Calculated properties

r²SCAN+rVV10 predicts that Cu2ZnSiTe4 (space group I-4, #82) has a slope of wavenumber versus pressure for the highest mode at the Brillouin zone centre of 6.44 cm⁻¹ per GPa, a Gruneisen parameter of the highest-frequency Gamma-point phonon of 1.14, a pressure coefficient of the highest-frequency Raman mode of 6.44 cm⁻¹ per GPa, a lowest Grüneisen coefficient of Brillouin-zone-centre vibrations with frequencies exceeding 50 cm⁻¹ of -1.28, a bulk modulus B under hydrostatic conditions of 60 GPa and a frequency of the highest optical mode at q = 0 neglecting LO–TO splitting of 338 cm-1.

r²SCAN+U gives V2P2O7 (space group C2/c, #15) a slope of wavenumber versus pressure for the highest mode at the Brillouin zone centre of 4.06 cm⁻¹ per GPa, a Gruneisen parameter of the highest-frequency Gamma-point phonon of 0.42, a pressure coefficient of the highest-frequency Raman mode of 4.06 cm⁻¹ per GPa, a bulk modulus B under hydrostatic conditions of 120 GPa and a frequency of the highest optical mode at q = 0 neglecting LO–TO splitting of 1152 cm-1.